Simulation summary

Formula  Symmetry  Method  Remark  Total magnetic moment [μB per formula unit]
Nb6Ni16Si7  Fm-3m  DFT (r2SCAN)  -  0.00
Cr3Pt5  Cmmm  DFT (r2SCAN)  -  3.18
GeI$_2$Br  C2/m  r2SCAN+D4  -  0.00
defect chalcopyrite manganese thiogallate  -  DFT (r2SCAN)  -  0.00
Pb$_2$TeI$_2$  P-3m1  vdW-DF3-opt2  -  0.00
YGeTe3  P21/m  DFT (r2SCAN)  -  0.00
Zn$_2$VGe$_2$  Imm2  DFT (PBEsol)  doubtful: the run may have ended in a false, metastable or unconverged electronic or spin state; another spin order may be lower  1.00
Zr$_3$Pt$_2$N$_2$  R-3m  DFT (r2SCAN)  -  0.85